| Formula | Space group | System | Method | Remark | Result |
|---|---|---|---|---|---|
| FeRhSi₂ | P4/mmm, No. 123 | - | HSE06 | without LO-TO splitting | highest optical phonon frequency at Γ 300 cm^-1 |
| La₈Au₂Zn | C2/m, No. 12 | - | r2SCAN | - | compression modulus 34 GPa |
| ordered Na₀.₅Li₁.₅Si₃ | Pnma, No. 62 | calculated at 600 K | r2SCAN | - | phonon frequency at which cumulative κ_lat reaches 50% of the total 72 cm^-1; phonon frequency at which cumulative κ_lat reaches 90% of the total 164 cm^-1 |
| RbMnInI₄ | P2₁/m, No. 11 | - | r²SCAN+U+rVV10 | - | per-atom electron population of the occupied Rb(4p) states 6.0; band center ε_4p − E_VBM of occupied Rb states -10.34 eV; per-atom electron population of the occupied Mn(3d) states 5.3; band center ε_3d − E_VBM of occupied Mn states -3.76 eV; per-atom electron population of the occupied In(5s) states 2.0; band center ε_5s − E_VBM of occupied In states -2.52 eV |
| Co2Fe3W(PO4)6 | R3 | - | r²SCAN+U | - | single-crystal elastic constant C15 -2.6 GPa |
| Li₃BiTe₃ | R3̄, No. 148 | - | r²SCAN+rVV10 | - | net spin moment 0.00 Bohr magnetons per atom |
| Si₃C | P3̄m1, No. 164 | - | PBEsol | - | lowest ω_opt(Γ) (< 0 if imaginary) 90.91 cm^-1 |
| C14H12CuN4O4 | P21/c | - | r²SCAN+rVV10 | - | T_C 0.16 K; magnetic ordering temperature in the mean-field approximation 0.38 K; Weiss temperature 0.38 K; magnon bandwidth W 0.40 meV |
| La₃Pd₄Ge₄ | Immm, No. 71 | - | phonons alone in r²SCAN, at 300 K | - | electronic mean free path ℓ at room temperature from r²SCAN, with any spin–orbit coupling correction included 2.6 nm; r2SCAN electron-phonon resistivity at room temperature, SOC-corrected where applicable 83.46 micro-ohm cm |
| Sn₂Ge₂Sb₅ | R3m, No. 160 | - | r²SCAN+rVV10 | - | E_f 0.03 eV per atom |
| VNb₅Sn₂ | P4̄m2, No. 115 | ε_biax = +0.8% in the (100) plane | PET-OMat-S (machine-learned potential) | - | atomic volume 18.6 Å^3/atom |
| TaAs₂(100) deposited on GdAlO₃(100) | - | - | r²SCAN+rVV10 | this method failed a lab check: work of separation | interfacial work of separation 1.13 J m⁻² |
| Mg₃S₂Te | P6₃mc, No. 186 | - | r2SCAN | - | compression modulus 50 GPa |
| Sc₂C | P3̄m1, No. 164 | - | revTPSS | - | average DOS within approximately ±0.2 eV of the Fermi level 0.851 states/eV per atom; average electron speed at the Fermi level 2.123 10⁵ m/s |
| Tl2NiO4 | Ima2 | - | r²SCAN+U shifted to the HSE06 gap | - | calculated energy difference ΔE (absorption onset minus band gap) 0.25 eV; direct absorption edge (α = 10 μm⁻¹) 2.57 eV; direct absorption coefficient at 589 nm 5.8 per μm; maximum theoretical PV efficiency for a 0.5-micrometer-thick absorber (direct absorption only) 21.9 % |
| CaAuAs | P6̄m2, No. 187 | -1.2% axial strain in the [11̄00] direction | r2SCAN | - | average DOS within approximately ±0.2 eV of the Fermi level 0.235 states/eV per atom; average electron speed at the Fermi level 4.395 10⁵ m/s; strain energy E_s 0.965 meV per atom; uniaxial stress (+ tensile, − compressive) -1.169 GPa |
| cubic double perovskite Ba₂HoTaO₆ | - | - | r2SCAN | - | per-atom electron population of the occupied Ba(5p) states 5.9; band center ε_5p − E_VBM of occupied Ba states -10.76 eV; per-atom electron population of the occupied Ho(5d) states 1.4; band center ε_5d − E_VBM of occupied Ho states -2.44 eV; per-atom electron population of the occupied Ta(5d) states 2.4; band center ε_5d − E_VBM of occupied Ta states -3.18 eV |
| RuSi(110) contacted by Cu₁₅Si₄(110) | - | - | r²SCAN+rVV10 with HSE06 band edges | this method failed a lab check: a barrier's change between two metals on one substrate | electron Schottky barrier 0.45 eV; hole Schottky barrier 0.25 eV |
| SnBiAsS | Pmm2, No. 25 | - | HSE06 | - | calculated band gap E_g 0.00 eV |
| HfO₂(111) (baddeleyite type) with a TiAl(101) overlayer | - | - | r²SCAN+rVV10 | - | interfacial spacing d 1.41 Å |
| ZnHfN2 | P3m1 | - | SCAN+rVV10 | - | atomic volume 11.8 Å^3/atom |
| C7H4CdN4O3 | P21/c | - | HSE06 | - | calculated minimum direct band gap 4.52 eV; calculated band gap with SOC 4.51 eV |
| Cs2TeF6 | P63mc | - | r2SCAN | - | valence-band separation E_v1 − E_v2 0.00 eV |
| monoclinic Ta₆S | - | calculated at 600 K | r2SCAN | - | Λ_median of heat-carrying phonons 28 nm; median v_g (heat carriers) 2.1 km s⁻¹; median relaxation time of heat-carrying phonons 13 ps |